PbMg2I6 (R3m) by PBE+D3(BJ) → unit cell volume (hexagonal axes) 972.2 Å³, number of atoms in the cell 27, volume per atom 36.01 Å³
CaH2GeO4 (I-42d) by CHGNet 0.3.0 (machine-learned potential) → unit cell volume 337.1 Å³, number of atoms in the cell 32
In2PSb (#8) by r²SCAN → unit cell volume 482.1 Å³, number of formula units Z 4
Ga2AgZr2 (#127) by r²SCAN → unit cell volume 186.1 Å³, number of atoms in the cell 10, volume per atom 18.61 Å³
Co2Ni (#227) by GGA-PBEsol → unit cell volume 264.0 Å³, number of atoms in the cell 24
TiCe2O6 (#164) by MACE-MPA-0 (machine-learned potential) → unit cell volume 109.9 Å³, number of formula units Z 1, volume per atom 12.21 Å³
rutile FeF2 (P42/mnm) by MACE-MPA-0 (machine-learned potential) (remark: not the ground state) → unit cell volume (6 atoms) 77.69 Å³
Ta2W (Fmmm) by PET-OMat-S (machine-learned potential) → unit cell volume (12 atoms) 209.7 Å³